First-principles data

| compound | symmetry | functional | remark | result |
|---|---|---|---|---|
| CsRbO6Cl2 | #160 | PBE+D3 | doubtful: it relaxed to a cell whose proportions differ from the given one's by over 8% | unit-cell volume (hexagonal axes) 562.8 Å³; number of formula units Z 3; volume per atom 18.76 Å³ |
| CsCuTlBi | R3m | LDA | - | conventional cell volume (hexagonal axes, Z = 3) 386.1 Å³ |
| YbPdLi4 | F-43m | r2SCAN+SOC | - | unit-cell volume (Z = 4) 428.2 Å³; volume per atom 17.84 Å³ |
| Al5As2Sb3 | #160 | GGA-PBEsol | - | unit cell volume (hexagonal axes) 797.3 Å³; number of formula units Z 3; volume per atom 26.58 Å³ |
| ScTa3C4 | #221 | r²SCAN | - | cell volume V (8 atoms) 90.08 Å³ |
| Fe2TiS4 | #164 | r²SCAN | - | unit cell volume 138.2 Å³; number of formula units Z 1 |
| Au3Ag3Sn2 | #187 | GGA-PBEsol | - | conventional cell volume (8 atoms) 147.3 Å³; volume per atom 18.42 Å³ |
| C2H12B2N2 | #14 | r2SCAN+rVV10 | - | unit cell volume (36 atoms) 256.3 Å³; volume per atom 7.120 Å³ |
| Ti4FeP | I422 | r²SCAN | - | unit-cell volume (Z = 2) 177.5 Å³ |
| TaNb | Pmm2 | PET-OMat-S (machine-learned potential) | - | cell volume V 146.3 Å³; number of formula units Z 4; volume per atom 18.28 Å³ |
| ordered In0.8Ga0.2P0.8As0.2 | #119 | MACE-MPA-0 (machine-learned potential) | - | unit-cell volume 520.9 Å³; number of atoms in the cell 20 |
| Ru2Ge3 | #116 | revPBE | - | unit cell volume (20 atoms) 316.2 Å³ |
| rock-salt YSb | Fm-3m | GGA-PBEsol | doubtful | unit-cell volume (8 atoms) 228.8 Å³; volume per atom 28.60 Å³ |
| Pt2SSe3 | #11 | rVV10 | - | volume of the unit cell 254.9 Å³; number of formula units Z 2 |
| Zr2CN | #166 | r²SCAN | - | conventional cell volume (hexagonal axes, 12 atoms) 151.1 Å³ |
| Ti2RuO5 | #9 | r2SCAN+U | - | volume of the unit cell (32 atoms) 336.3 Å³ |
| Al2B2P3As | #156 | HSE | - | conventional cell volume 130.7 Å³; number of formula units Z 1; volume per atom 16.34 Å³ |
| Pb2GeSn | #156 | HSE03 | - | unit cell volume 282.4 Å³; number of formula units Z 2 |
| Rb2CoO2 | I4/mmm | r2SCAN+rVV10 | - | volume of the conventional unit cell (Z = 2) 223.6 Å³; volume per atom 22.36 Å³ |
| CdZn3TeSe3 | Pm | GGA-PBEsol | - | unit cell volume 200.3 Å³; number of formula units Z 1 |
| B6TeO12 | #148 | HSE | - | cell volume (hexagonal axes) 597.4 Å³; number of formula units Z 3 |
| InWO4 | #65 | r2SCAN+U | - | unit cell volume 145.3 Å³; number of atoms in the cell 12 |
| TaW3Ni2 | #42 | GGA-PBEsol | - | unit cell volume (24 atoms) 340.3 Å³ |
| NbRhSn | #216 | r²SCAN | - | volume of the unit cell (12 atoms) 234.7 Å³ |
| face-centered cubic titanium | - | LDA | - | volume of the unit cell (4 atoms) 63.97 Å³ |
| In3LaAs2 | #164 | PET-MAD-S 1.6 (machine-learned potential) | - | unit cell volume (6 atoms) 148.2 Å³ |
| dysprosium oxide (Dy2O3) | #206 | PBE0 | - | unit cell volume 1190 Å³; number of atoms in the cell 80 |
| In3AlO6 | #148 | r²SCAN | - | unit cell volume (hexagonal axes) 708.6 Å³; number of formula units Z 6; volume per atom 11.81 Å³ |
| Hf4ZrCN4 | #44 | GGA-PBEsol | - | unit cell volume 232.1 Å³; number of atoms in the cell 20 |
| Sr2CuAu6Al | #12 | r²SCAN | - | unit cell volume (Z = 2) 455.2 Å³ |
| Ge2Sn | #141 | GGA-PBEsol | - | unit-cell volume 319.9 Å³; number of atoms in the cell 12 |
| Bi2SbAsSe3Te3 | Pm | PET-OMAD-S+D3(BJ) (machine-learned potential) | - | unit cell volume (Z = 1) 270.0 Å³ |